According to PBEsol, SnPt$_{2}$Ti$_{2}$Si (No. 115) has an orientation-averaged linear thermal expansion coefficient α$_{L}$(300 K) of 6.893 ppm/°C, a mean Gruneisen parameter ⟨γ⟩ (300 K) of 1.617, a constant-pressure heat capacity (Cp) at 300 K of 138.60 J/(mol K) and an entropy at 298.15 K of 177.78 J/(mol K).
According to r²SCAN, Co$_{3}$ScGe$_{2}$ (No. 12) has a ΔE$_{hull}$ of 59 meV per atom, a cohesive energy of the solid of 4.67 eV per atom, a DOS at the Fermi level of 0.42 per eV per atom, an unrenormalized Sommerfeld coefficient γ$_{0}$ of 5.94 mJ/(mol K²) and a theoretical density of 7.26 g/cm^3.
According to PET-OMAD-S (machine-learned potential), InScN$_{2}$ (No. 166) has a lowest optical phonon frequency at Γ (imaginary shown as negative) of 102.8 cm-1, an orientation-averaged linear thermal expansion coefficient α$_{L}$(300 K) of 9.952 ppm/°C, an in-plane (⊥ c) coefficient of linear thermal expansion at 300 K of 10.61 ppm/°C, a CTE ∥ c at 300 K of 8.636 ppm/°C, a mean Gruneisen parameter ⟨γ⟩ (300 K) of 1.950 and a constant-pressure heat capacity (Cp) at 300 K of 81.96 J/(mol K).
At the PBEsol+DMFT level, Ga$_{2}$Cu$_{4}$AgLiS$_{8}$ (No. 38) (biaxially strained by +1% in the (010) plane) shows an electronic specific heat coefficient of 22.94 mJ/(mol K²).
At the r²SCAN level, RhMg$_{2}$Y (No. 63) shows a ΔE$_{hull}$ of 22 meV per atom, a cohesive energy of the solid of 3.72 eV per atom, a DOS at the Fermi level of 0.57 per eV per atom, an unrenormalized Sommerfeld coefficient γ$_{0}$ of 5.40 mJ/(mol K²) and a theoretical density of 4.67 g/cm^3.
According to PET-OMAD-S (machine-learned potential), Al$_{2}$PSb (No. 166) has a lowest optical phonon frequency at Γ (imaginary shown as negative) of 108.8 cm-1, an orientation-averaged linear thermal expansion coefficient α$_{L}$(300 K) of 18.11 ppm/°C, a mean Gruneisen parameter ⟨γ⟩ (300 K) of 2.147, a constant-pressure heat capacity (Cp) at 300 K of 96.12 J/(mol K) and an entropy at 298.15 K of 130.96 J/(mol K).
According to r²SCAN, Zn$_{4}$AuAg$_{4}$ (No. 139) has a ΔE$_{hull}$ of 25 meV per atom, a cohesive energy of the solid of 2.38 eV per atom, a DOS at the Fermi level of 0.24 per eV per atom, an unrenormalized Sommerfeld coefficient γ$_{0}$ of 5.13 mJ/(mol K²), a theoretical density of 10.42 g/cm^3 and a DFT+SOC formation energy of -0.073 eV per atom.
According to r²SCAN, SnPdSr$_{2}$ (No. 38) has a ΔE$_{hull}$ of 106 meV per atom, a cohesive energy of the solid of 3.41 eV per atom, a DOS at the Fermi level of 0.60 per eV per atom, an unrenormalized Sommerfeld coefficient γ$_{0}$ of 5.64 mJ/(mol K²), a theoretical density of 5.16 g/cm^3 and a DFT+SOC formation energy of -0.667 eV per atom.